DFT results

According to DFT-r2SCAN, Y2ZnIn (I4/mmm) has a unit cell volume (8 atoms) of 197.7 Å³. According to DFT-HSE06, Li6TeS2 (P-31m) has a unit cell volume (Z = 1) of 189.6 Å³. According to DFT-r2SCAN, Nb2GaC MAX phase has a unit cell volume of 115.6 Å³, a number of atoms in the cell of 8 and a volume per atom of 14.45 Å³. According to PET-OMAD-S (machine-learned potential), MgTi2Ir (Fm-3m) has a unit cell volume of 248.9 Å³, a number of formula units Z of 4 and a volume per atom of 15.56 Å³. According to PET-OMat-S (machine-learned potential), Cu2HgTiSe4 (I-42m) has a unit cell volume of 384.3 Å³ and a number of formula units Z of 2. At the DFT-PBEsol level, CaCoIn2 (Cmcm) shows a unit cell volume (16 atoms) of 330.3 Å³. According to r2SCAN+rVV10, rock-salt BaS (Fm-3m) has a unit cell volume (Z = 4) of 261.2 Å³. At the DFT-PBEsol level, Fe2Ir5 (Immm) (remark: not the ground state) shows a unit cell volume (14 atoms) of 185.0 Å³. According to PET-MAD-S 1.6+D3(BJ) (machine-learned potential), GeCl3F3Si (C2/m) has a unit cell volume of 744.4 Å³, a number of formula units Z of 4 and a volume per atom of 23.26 Å³. At the MACE-MPA-0 (machine-learned potential) level, ZnPtO3 (R3c) shows a unit cell volume (hexagonal axes) of 330.3 Å³, a number of formula units Z of 6 and a volume per atom of 11.01 Å³. At the DFT-r2SCAN level, Mg5In2Ga4O8(PO4)4 (C2/m) shows a unit cell volume (78 atoms) of 825.2 Å³. According to DFT-HSE06, KCu3Te3 (R-3) has a unit cell volume (hexagonal axes, Z = 6) of 1166 Å³. According to DFT-r2SCAN, Sc2Rh5P2 (P4/mmm) has a unit cell volume (Z = 1) of 133.8 Å³. According to r2SCAN+U, CdCo(AsO4)(OH) (Pnma) has a unit cell volume (36 atoms) of 402.1 Å³. At the DFT-r2SCAN level, ordered AuIn0.75Ga0.25 (P2/c) shows a unit cell volume of 335.0 Å³ and a number of atoms in the cell of 16. According to PET-OMat-S (machine-learned potential), CdS (P63mc) has a unit cell volume of 523.0 Å³ and a number of atoms in the cell of 20. According to PET-OMat-S (machine-learned potential), SnAs (I4mm) has a unit cell volume of 103.0 Å³ and a number of atoms in the cell of 4. At the r2SCAN+U+rVV10 level, Fe2Si4O11 (P-1) shows a unit cell volume (17 atoms) of 232.1 Å³. According to DFT-PBEsol, GaN has a unit cell volume of 46.06 Å³ and a number of atoms in the cell of 4. According to DFT-PBE, Cu2S (Pn-3m) has a unit cell volume of 122.0 Å³ and a number of formula units Z of 2. At the DFT-r2SCAN level, MgSnO3 (Cmcm) shows a unit cell volume (Z = 4) of 216.3 Å³. According to r2SCAN+rVV10, Nb5Ga3 (I4/mcm) has a unit cell volume (32 atoms) of 533.8 Å³ and a volume per atom of 16.68 Å³. At the HSE06+D3 level, Ca2In2S5 (P-3m1) shows a unit cell volume of 227.1 Å³, a number of formula units Z of 1 and a volume per atom of 25.23 Å³. According to DFT-r2SCAN, Ta2V2Cr7FeMo4 (I-42m) (remark: doubtful) has a unit cell volume (Z = 2) of 451.5 Å³. At the HISS level, PtCu6 (R-3) shows a unit cell volume (hexagonal axes, Z = 3) of 261.9 Å³. At the DFT (LDA) level, Sn (Cmmm) shows a unit cell volume (2 atoms) of 53.95 Å³. At the DFT (LDA) level, Sc3SiO (P4/mbm) shows a unit cell volume of 152.2 Å³ and a number of formula units Z of 2. At the DFT-r2SCAN level, KAl2F7 (P4/mbm) shows a unit cell volume (Z = 2) of 246.2 Å³. According to DFT-PBEsol, Ag3Pd (I4/mmm) has a unit cell volume of 128.3 Å³ and a number of atoms in the cell of 8. At the DFT (LDA) level, SnWSe4 (P2/m) shows a unit cell volume of 137.3 Å³ and a number of formula units Z of 1. At the DFT (LDA) level, SrCaSn2O6 (Imm2) shows a unit cell volume of 251.7 Å³ and a number of formula units Z of 2. According to DFT-r2SCAN, Ta2CP (P63/mmc) has a unit cell volume of 107.8 Å³ and a number of atoms in the cell of 8.